Task: estimate the DFT (r2SCAN) result for Al2FeTi [#216].
Answer: states at the Fermi level 0.15 per eV per atom

Q: What does DFT (r2SCAN) give for Sr2CoScAsO3 [P4/nmm]?
A: The net moment is 0.07 μB/atom.

Task: estimate the DFT (r2SCAN) result for CuGaP2Sr [#74].
Answer: energy of formation -0.68 eV/atom

Q: What does r2SCAN+SOC give for a (110)-oriented surface of GaGe2Ir [#63] (10.7 Å thick layer)?
A: The work function is 4.55 eV.